NiPd8In5 in Amm2 by r2SCAN => unit cell volume (Z = 2) 459.5 Å³
MnFePt in P3m1, trigonal by SevenNet-0 (machine-learned potential) (remark: not the ground state) => unit cell volume (3 atoms) 37.91 Å³, volume per atom 12.64 Å³
Ge3SeTe2 in P-3m1, trigonal by MACE-MPA-0 (machine-learned potential) => unit cell volume 153.0 Å³, number of formula units Z 1, volume per atom 25.49 Å³
LaAuSb2 in P4/nmm, tetragonal by HSE06 => unit cell volume 209.1 Å³, number of atoms in the cell 8